Simulation summary

Within PBE+U, orthorhombic Sr4VOsO8 in Cmmm (remark: another spin order may be lower) is found to have a total magnetic moment of 1.83 μB per formula unit.